monoclinic hafnia (P21/c), Ca–Mg complex (CaHf–MgHf) / HSE06 hybrid DFT (remark: Ca_Hf–Mg_Hf(-4) may not be converged) / binding energy (positive if they attract) (Ca_Hf(-2) + Mg_Hf(-2) → Ca_Hf–Mg_Hf(-4)): -0.67 eV